Calculated properties

According to HSE06, Au₃BaAs₃ (space group Pm-3n) has a calculated band-gap energy (incl. SOC) of 0.00 eV.
At the HSE06 level, Pt6GaBi (space group P4/mmm) shows a calculated band-gap energy (incl. SOC) of 0.00 eV.
At the r2SCAN level, Rh₃Sr₂Sb (space group P6₃/mmc) shows a calculated band-gap energy (incl. SOC) of 0.00 eV.
According to HSE06, a random alloy of ZnIn0.5Al1.5Te4 (space group I-4) has a calculated band-gap energy (incl. SOC) of 1.90 eV, a calculated direct gap E_g^dir of 2.49 eV and a calculated bowing constant of the band gap of 0.88 eV.